Computed values

DFT (r2SCAN) gives Y₂Ni₄IrAs₃ (yttrium nickel iridium arsenide) in P-4m2 a number of electrons in occupied 4s states per As atom of 1.6, a normalized first moment of the occupied As 4s projected density of states about E_F of -12.38 eV, a number of electrons in occupied 4p states per As atom of 3.8 and a normalized first moment of the occupied As 4p projected density of states about E_F of -4.72 eV.